DFT results

Q: What does r²SCAN with HSE06 band edges give for the Sr vacancy in SrMg2N2 in P-3m1 (remark: further charges may be stable)?
A: The unpaired electrons (charge -1) is 1 and the unpaired electrons (charge -2) is 0.00.

Q: What does r²SCAN shifted to the HSE06 gap give for YAgSe2 in P-42_1m?
A: The refractive index at 589 nm (across c) is 3.06 and the refractive index at 589 nm (along c) is 3.00.

Q: What does r²SCAN give for the interface between PtRu and a-Al2O3 (remark: a learned potential made the glass)?
A: The work function of the parted electrode is 4.997 eV and the unrelaxed work of separation is 1.436 J/m².

Q: What does r²SCAN+rVV10 give for Rb2UPu2Se6 in C2/m?
A: The effective density of valence states at 300 K is 1.6e+20 per cm³, the distance to the next valence band of its spin is 0.26 eV and the distance to the valence top of the other spin is 1.55 eV.

Q: What does r²SCAN give for Sr2MnCrN4 in Pmmn?
A: The mean spins with what they induce (Mn) is 4.82 μB.

Task: estimate the HSE06 result for PdPt3Se8 in R-3 ((0001) plane strained biaxially by +0.8%).
Answer: computed band gap 0.00 eV

Task: estimate the r²SCAN+rVV10 result for Cs3ScNp2S6 in C2/m.
Answer: energy above hull 12 meV/atom, cohesive energy 4.85 eV/atom, density 5.35 g/cm³ and formation energy with spin-orbit coupling -1.912 eV/atom

Q: What does HSE06 give for Y2SnI2 in R-3m?
A: The computed least direct gap is 0.89 eV, the computed band gap with spin-orbit coupling is 0.15 eV and the computed least direct gap with spin-orbit coupling is 0.87 eV.